Simulation summary

When Vac(Ti)⁰ in TiIr5 (Cmmm) (iridium-rich, 36 atoms/cell) is calculated with PET-OMat-S (machine-learned potential), the energy of formation is 2.06 eV. We ran r²SCAN on a neutral O vacancy in Nb12O29 (C2/m) (site 2a at 0 0 0, O-rich) and found that its energy of formation is 4.62 eV.